At the DFT-LDA level, Au4Cs4Se2TeS [Imm2, No. 44] (remark: doubtful: it relaxed to a cell whose proportions differ from the given one's by over 8%) shows a cell volume of 776.4 Å³, a number of formula units Z of 2 and a volume per atom of 32.35 Å³.
According to PET-MAD-S 1.6+D3(BJ) (machine-learned potential), TiNF [F-43m, No. 216] has a cell volume (12 atoms) of 116.3 Å³ and a volume per atom of 9.690 Å³.